DFT results

At the r2SCAN+rVV10 level, NpInNa<sub>2</sub>Se<sub>4</sub> in P2/m shows a theoretical bandgap of 0.0 eV. According to r2SCAN, Ir<sub>7</sub>Sc<sub>3</sub>P<sub>4</sub> in C2/m has an ε″ (interband, 0.5 eV) of 36, an ε″ (interband, 0.75 eV) of 24, an ε″ (interband, 1 eV) of 20, an ε″ (interband, 1.25 eV) of 21, an ε″ (interband, 1.5 eV) of 22 and an ε″ (interband, 2 eV) of 21. According to r2SCAN, Ga<sub>3</sub>Mg<sub>3</sub>Sc<sub>2</sub> in Pm has an unscreened Drude plasma energy of 4.01 eV, a lowest principal unscreened plasma frequency of 3.38 eV, an energy of the lowest plasmon mode of 13.50 eV, a plasmonic quality factor −ε<sub>1</sub>/ε<sub>2</sub> at 633 nm of 0.04, an opaque-surface solar absorptance α<sub>sol</sub> of 39 % and a VLT (10 nm film) of 19 %. According to HSE06, Y substituting for Ti at the C49-TiSi<sub>2</sub>(131)/Si(111) interface (at a coverage of 1.3 × 10¹⁴ atoms cm⁻²) (remark: an idealized interface; the same calculation in r2SCAN failed its lab check) has an n-type SBH of 0.77 eV and a Φ<sub>Bp</sub> of 0.38 eV. According to r2SCAN+U, CsRb2UCl6 in P21/c has an effective mass m<sub>n</sub>* for electrons 11° away from [10−1] of 0.51 m0, an effective mass m<sub>n</sub>* for electrons 21° away from [101] of 0.53 m0 and an effective electron mass in the b direction of 0.57 m0. According to r2SCAN, Mo<sub>6</sub>Ta<sub>3</sub>RbSi<sub>18</sub>N<sub>36</sub> in P-6m2 has a cell volume per atom of 13 Å³/atom. At the r2SCAN level, Ni<sub>2</sub>Sb<sub>3</sub>Te in Pm shows an elastic constant C<sub>44</sub> of 37.0 GPa, an elastic constant C<sub>55</sub> of 64.3 GPa, an elastic constant C<sub>66</sub> of 45.7 GPa, an elastic constant C<sub>15</sub> of 2.7 GPa, an elastic constant C<sub>25</sub> of -1.5 GPa and an elastic constant C<sub>35</sub> of 0.3 GPa. At the DD-RSH-CAM level, oxygen incorporated on the fluorine sublattice (OF) in orthorhombic BaF<sub>2</sub> (Wyckoff site 4c, atomic coordinates 0.36, 0.25, 0.43) shows a transition level ε(0/−1) measured from the VBM of 7.17 eV and a transition level ε(0/−1) measured down from the CBM of 5.38 eV. At the r2SCAN+rVV10 level, ordered Mg<sub>0.75</sub>Zn<sub>0.25</sub>O in Cm shows an E<sub>f</sub> of -2.6 eV atom⁻¹. At the GFN1-xTB (tight binding) level, ordered Ga<sub>0.4</sub>Al<sub>0.6</sub>P in Cm (+1.5% strain applied along the [100] axis) shows a cell volume per atom of 22 Å³/atom. At the HSE06 level, Y<sub>2</sub>LiAsO<sub>6</sub> in P2<sub>1</sub>/c shows a theoretical minimum direct band gap of 6.58 eV and a theoretical E<sub>gap</sub> with SO coupling of 6.39 eV. According to r2SCAN, Ag<sub>3</sub>TiZr<sub>2</sub> in P4/mmm has a DOS within ~0.2 eV of E<sub>F</sub> of 0.882 states/eV per atom, a spin polarisation near the Fermi level of 2.62 % and a max. atomic spin moment m<sub>s</sub> of 0.988 Bohr magnetons. According to HSE06, C<sub>7</sub>H<sub>15</sub>BrN<sub>2</sub>O in P2<sub>1</sub> has a theoretical bandgap of 6.2 eV. At the r2SCAN+U level, CoZnGeO<sub>4</sub> in P4<sub>1</sub>22 shows a magnitude of the Co quadrupole coupling constant of 117 MHz, a position of the highest-frequency peak in the cobalt NQR spectrum of 24.9 MHz, an electric field gradient (EFG) V<sub>zz</sub> at germanium nuclei of 1.70 ×10²¹ V/m², a η<sub>Q</sub>(Ge) of 0.38, a magnitude of the Ge quadrupole coupling constant of 8.08 MHz and a position of the highest-frequency peak in the germanium NQR spectrum of 1.33 MHz. At the r2SCAN level, TiZn<sub>2</sub>O<sub>4</sub> in C2 shows an electron density-of-states effective mass of 1.8 m0, an effective density of states at the conduction band edge at 300 K of 5.9e+19 cm^-3, a ΔE to next CB of 0.19 eV, an effective mass of holes of 5.2 m0, a valence-band density-of-states effective mass of 4.4 m0 and a hole effective density of states (Nv) at 300 K of 2.3e+20 cm^-3. At the r2SCAN+rVV10 level, OsC3O3I2 in C2/m shows a theoretical bandgap of 2.2 eV.